Computed values

compound & space group & functional & result \\
\hline
HfZr$_{3}$S$_{8}$ & No. 115 & MACE-MPA-0 (machine-learned potential) & unit cell volume 251.1 Å³; number of formula units Z 1 \\
Ti$_{3}$Cr$_{2}$MoN$_{6}$ & No. 174 & PET-OMat-S (machine-learned potential) & unit cell volume (Z = 1) 119.5 Å³ \\
Co$_{2}$AsPO$_{8}$ & No. 2 & rVV10 & unit cell volume 122.7 Å³; number of atoms in the cell 12 \\
chrysoberyl (beryllium aluminate) & - & PBE & unit cell volume (28 atoms) 234.4 Å³ \\
TiNi$_{3}$Zn$_{2}$ & No. 123 & MACE-MPA-0 (machine-learned potential) & unit cell volume (Z = 1) 76.10 Å³ \\
Sr$_{6}$Mg$_{23}$In & No. 225 & r2SCAN & unit cell volume 3391 Å³; number of formula units Z 4 \\
palladium & No. 229 & PBEsol & unit cell volume 29.41 Å³; number of atoms in the cell 2 \\
Cu$_{2}$CdSiS$_{3}$Se & No. 8 & LDA & unit cell volume 306.1 Å³; number of atoms in the cell 16; volume per atom 19.13 Å³ \\
YScAl2O6 & R3 & AM05 & unit cell volume (hexagonal axes, 30 atoms) 317.9 Å³; volume per atom 10.60 Å³ \\
CdSnSb$_{2}$ & No. 156 & vdW-DF-C09 & unit cell volume 140.0 Å³; number of atoms in the cell 4 \\
ordered GeSe$_{0.5}$Te$_{0.5}$ & No. 166 & LDA & unit cell volume (hexagonal axes, 12 atoms) 274.6 Å³ \\
Ru$_{2}$N & No. 141 & PBEsol & unit cell volume 132.7 Å³; number of formula units Z 4 \\
ordered Au$_{2}$HfSe$_{2.5}$S$_{0.5}$ & No. 6 & PET-OMat-S (machine-learned potential) & unit cell volume (12 atoms) 310.9 Å³; volume per atom 25.91 Å³ \\
Sc$_{4}$PdZnAl$_{2}$ & No. 166 & r2SCAN & unit cell volume (hexagonal axes) 453.8 Å³; number of atoms in the cell 24; volume per atom 18.91 Å³ \\
HfN$_{2}$O$_{6}$F$_{2}$ & No. 164 & rVV10 & unit cell volume (11 atoms) 130.1 Å³ \\
AgCuAl$_{2}$Te$_{4}$ & No. 121 & PBEsol & unit cell volume 452.7 Å³; number of formula units Z 2 \\
InGaSe$_{2}$ & No. 156 & PET-OMAD-S+D3(BJ) (machine-learned potential) & unit cell volume 200.3 Å³; number of formula units Z 2 \\
MgCdSe2 & P4/mmm & r²SCAN+D4 & unit cell volume 86.70 Å³; number of formula units Z 1 \\
Al3BN2As2 & P3m1 & PBEsol & unit cell volume 111.7 Å³; number of atoms in the cell 8 \\
ZrTi$_{5}$O$_{6}$ & No. 189 & HSE06 & unit cell volume 125.5 Å³; number of atoms in the cell 12 \\
Hg$_{3}$Zn$_{4}$Te$_{7}$ & No. 8 & SevenNet-l3i5 (machine-learned potential) & unit cell volume 910.0 Å³; number of atoms in the cell 28 \\
Au$_{2}$SbP$_{2}$ & No. 12 & r2SCAN & unit cell volume 430.6 Å³; number of atoms in the cell 20; volume per atom 21.53 Å³ \\
B$_{6}$AsP$_{3}$Sb$_{2}$ & No. 1 & PET-OMat-S (machine-learned potential) & unit cell volume 168.7 Å³; number of formula units Z 1 \\
GdY$_{2}$Ni$_{3}$Ga & No. 63 & PBE+U & unit cell volume 538.7 Å³; number of atoms in the cell 28 \\
Ba$_{2}$LaIrO$_{6}$ & No. 225 & PBE & unit cell volume (Z = 4) 646.8 Å³; volume per atom 16.17 Å³ \\
Mg$_{3}$Fe$_{3}$(AsO$_{4}$)$_{4}$ & No. 14 & r²SCAN+U & unit cell volume 647.4 Å³; number of formula units Z 2; volume per atom 12.45 Å³ \\
BaSr$_{2}$Pb$_{3}$S$_{6}$ & No. 12 & r2SCAN & unit cell volume 675.8 Å³; number of atoms in the cell 24 \\
Nb2HfCN2 & I4/mmm & PBE & unit cell volume (12 atoms) 135.7 Å³ \\
Cu$_{3}$Si$_{4}$ & No. 139 & PBEsol & unit cell volume (14 atoms) 186.0 Å³ \\
WMoS$_{3}$Se & No. 156 & PBE+D3(BJ) & unit cell volume 215.2 Å³; number of formula units Z 2 \\
tin nitride & No. 220 & PET-OMat-S+D3(BJ) (machine-learned potential) & unit cell volume 413.8 Å³; number of formula units Z 4 \\
Sr$_{3}$CaPb$_{2}$Sn$_{2}$O$_{12}$ & No. 1 & HSE06 & unit cell volume 272.9 Å³; number of formula units Z 1; volume per atom 13.64 Å³ \\